Q: What does optB86b-vdW give for TiNi2 in Fd-3m (+1.6% uniaxial strain along [001])?
A: The lowest optical phonon at the zone centre (negative if imaginary) is -44.32 cm⁻¹.

Q: What does HSE give for RbBr2 in I4/mmm?
A: The lowest optical phonon at the zone centre (negative if imaginary) is 19.61 cm⁻¹.

Task: estimate the HSE result for vanadium diboride (VB2) in R-3m (in the unit cell of WB2).
Answer: lowest optical phonon at the zone centre (negative if imaginary) 243.2 cm⁻¹

Q: What does r²SCAN give for 9R-zinc(II) sulfide?
A: The lowest optical phonon at the zone centre (negative if imaginary) is 65.98 cm⁻¹, the mean electronic relative permittivity is 5.400, the long-wavelength refractive index (mean over directions) is 2.324 and the birefringence (extraordinary less ordinary index) is 0.015.
In experiments on ZnS (cubic, F-43m), the refractive index is 2.3 (at 1060 nm, 298 K). In experiments on ZnS (phase not stated), the electronic permittivity is 5. In experiments on ZnS (wurtzite, P63mc), the size of the birefringence is 0.02.

Q: What does r²SCAN give for Sr2CuAuO4 in P4/mmm?
A: The lowest optical phonon at the zone centre (negative if imaginary) is 74.37 cm⁻¹.

Task: estimate the PET-OMat-S (machine-learned potential) result for Zr2HgSn in P4/mmm.
Answer: lowest optical phonon at the zone centre (negative if imaginary) 71.90 cm⁻¹

Task: estimate the GGA-PBEsol result for K2PbGeBr6 in R3 (under an applied pressure of 1.5 GPa).
Answer: lowest optical phonon at the zone centre (negative if imaginary) 34.23 cm⁻¹

Q: What does PET-OMat-S (machine-learned potential) give for PrPtPdMg in P63mc?
A: The lowest optical phonon at the zone centre (negative if imaginary) is 56.66 cm⁻¹.

Task: estimate the GGA-PBEsol result for In4NPAs2 in P3m1 (ε_biax = +1.5% in the (10-10) plane).
Answer: lowest optical phonon at the zone centre (negative if imaginary) 33.32 cm⁻¹

Q: What does PET-MAD-S 1.6 (machine-learned potential) give for ZnInF6 in R-3 (shear strain of +1.8% between the [0001] and [1-100] directions)?
A: The lowest optical phonon at the zone centre (negative if imaginary) is 124.2 cm⁻¹.

Task: estimate the LDA result for Zr3AlC in Pm-3m.
Answer: lowest optical phonon at the zone centre (negative if imaginary) 178.6 cm⁻¹

Task: estimate the HSE result for niobium(II) oxide (NbO) in Pm-3m (-0.5% [111] uniaxial strain).
Answer: lowest optical phonon at the zone centre (negative if imaginary) 138.8 cm⁻¹

Task: estimate the r²SCAN result for nickel ditelluride (NiTe2) in Pnnm.
Answer: lowest optical phonon at the zone centre (negative if imaginary) 65.07 cm⁻¹

Q: What does r²SCAN give for Nb3C2 in P4/mbm?
A: The lowest optical phonon at the zone centre (negative if imaginary) is 105.2 cm⁻¹.

Task: estimate the PET-OMat-S (machine-learned potential) result for Ta2W3CN4 in P-6m2.
Answer: lowest optical phonon at the zone centre (negative if imaginary) 52.05 cm⁻¹

Q: What does PET-OMat-S (machine-learned potential) give for TaSiGe in P3212?
A: The lowest optical phonon at the zone centre (negative if imaginary) is 94.85 cm⁻¹.

Task: estimate the r²SCAN result for In4Al3As2P5 in R3m.
Answer: lowest optical phonon at the zone centre (negative if imaginary) 32.28 cm⁻¹

Q: What does HSE give for BSi2As in I-42d (ε_biax = +1% in the (100) plane)?
A: The lowest optical phonon at the zone centre (negative if imaginary) is 158.1 cm⁻¹.

Q: What does LDA give for BiAsSe3 in R3m (under an applied pressure of 3 GPa)?
A: The lowest optical phonon at the zone centre (negative if imaginary) is 61.70 cm⁻¹.

Task: estimate the r²SCAN result for YZnPO in R-3m (shear strain of +2.25% between the [1-100] and [11-20] directions).
Answer: lowest optical phonon at the zone centre (negative if imaginary) 85.81 cm⁻¹

Task: estimate the HSE result for Ni2Sn3 in P-3m1.
Answer: lowest optical phonon at the zone centre (negative if imaginary) 70.03 cm⁻¹

Q: What does GGA-PBEsol give for ScPtGa in P63/mmc (on the lattice of TiPtGa)?
A: The lowest optical phonon at the zone centre (negative if imaginary) is 92.25 cm⁻¹.

Task: estimate the r²SCAN result for CdPb2Se3 in P-3m1.
Answer: lowest optical phonon at the zone centre (negative if imaginary) 44.66 cm⁻¹

Task: estimate the r²SCAN result for AgAl2S3I in Cm.
Answer: lowest optical phonon at the zone centre (negative if imaginary) 29.30 cm⁻¹, mean electronic relative permittivity 4.723 and long-wavelength refractive index (mean over directions) 2.173

Q: What does r²SCAN give for Ti3TaNb2W3Al3 in Imm2 (ε_biax = +1% in the (001) plane)?
A: The lowest optical phonon at the zone centre (negative if imaginary) is 80.09 cm⁻¹.

Task: estimate the MEAM (force field) result for V8Pd in I4/mmm.
Answer: lowest optical phonon at the zone centre (negative if imaginary) 133.7 cm⁻¹

Task: estimate the HSE result for LaAg2Al2 in I4/mmm (+1.5% biaxial strain in the (110) plane, other dimensions held).
Answer: lowest optical phonon at the zone centre (negative if imaginary) 56.97 cm⁻¹

Q: What does SevenNet-l3i5+D3(BJ) (machine-learned potential) give for K2Na2GeO4 in C2/m?
A: The lowest optical phonon at the zone centre (negative if imaginary) is -137.1 cm⁻¹.

Q: What does GGA-PBEsol give for yttrium hypocarbide (Y2C) in Cmcm?
A: The lowest optical phonon at the zone centre (negative if imaginary) is 80.81 cm⁻¹.

Task: estimate the r²SCAN result for SrAlGaPo4 in I222.
Answer: lowest optical phonon at the zone centre (negative if imaginary) 29.51 cm⁻¹

Task: estimate the r²SCAN result for InGa2AlN2As2 in Pm (at 6 GPa).
Answer: lowest optical phonon at the zone centre (negative if imaginary) 50.96 cm⁻¹

Task: estimate the GGA-PBEsol result for ordered Nb2In0.5Al0.5C in P-6m2.
Answer: lowest optical phonon at the zone centre (negative if imaginary) 76.44 cm⁻¹, resistivity from phonons at 300 K (in the basal plane) 15.30 μΩ cm, resistivity from phonons at 300 K (along c) 59.79 μΩ cm, electron-phonon coupling constant λ 0.329 and electrons' mean free path at 300 K 7.548 nm